When the europium magnesium germanide EuMgGe (Pnma) is calculated with DFT-r2SCAN, the product of resistivity and electron mean free path along the least favourable axis is 91.6 ×10⁻¹⁶ Ω m² and the spin polarization of the current is 100 %.
When the cesium vanadium bromide CsVBr3 (P63/mmc) is calculated with r2SCAN+U+rVV10 and HSE06, the maximum polar-mode LO frequency ωLO is 256 cm^-1.
We ran r2SCAN+U on Ba2MgPuO6 (Fm-3m) and found that its E_above_hull is 0.0 meV/atom and its mass density is 7.30 g cm⁻³.
We ran r2SCAN+rVV10 on a Gd3NbO7(100) (Cmcm)/Ca2Si(011) (Pnma) junction and found that its ideal work of separation (W_sep) is 2.39 J m⁻², its shortest interatomic distance across the interface is 2.13 Å and its interface dipole barrier is -0.272 eV.
When Zn3SiGe2P6 (C2) is calculated with PET-OMat-S (machine-learned potential) (remark: without LO-TO splitting), the highest phonon wavenumber at q = 0 (without LO–TO splitting) is 447 cm^-1.
We ran DFT-r2SCAN on the (10-10) facet of barium platinum zirconium oxide Ba3Pt2ZrO9 (P63/mmc) (on: cation) (remark: with the H2O and NH3 split) and found that its ΔΔE_ads(H2O − NH3) at a metal/metalloid ion site is -0.15 eV.
When the iron germanide Fe13Ge3 (Amm2) is calculated with DFT-r2SCAN, the V/N is 12.2 Å³/atom.
We ran DFT-HSE06 on Li3VO4 (lithium orthovanadate) (C2/m) and found that its formation energy from the elements is -2.25 eV per atom.
We ran DFT-r2SCAN on the Ca-Pd compound Ca7Pd3 (P63mc) and found that its D(EF) is 0.61 per eV per atom.
We ran DFT-r2SCAN on the titanium ruthenium arsenide Ti6RuAs2 (P-62m) and found that its plasma energy ħω_p is 2.55 eV, its RMS Fermi velocity is 2.14 ×10⁵ m/s, its ρ0 × λ is 18.8 ×10⁻¹⁶ Ω m², its minimum plasma frequency is 1.88 eV, its maximum plasma frequency is 3.52 eV and its product of resistivity and electron mean free path along the most favourable axis is 10.5 ×10⁻¹⁶ Ω m².
When the Ba-Mg-Zn compound BaMgZn (P21/c) is calculated with DFT-r2SCAN, the product of resistivity and electron mean free path along the least favourable axis is 43.5 ×10⁻¹⁶ Ω m².
When the Gd-Rh-Cd compound GdRh4Cd (F-43m) is calculated with DFT-r2SCAN, the Gd 5d PDOS at EF (states/eV/Gd atom) is 0.49, the Gd 4f PDOS at EF (states/eV/Gd atom) is 0.020, the Rh 4d PDOS at EF (states/eV/Rh atom) is 1.01 and the Cd 4d PDOS at EF (states/eV/Cd atom) is 0.006.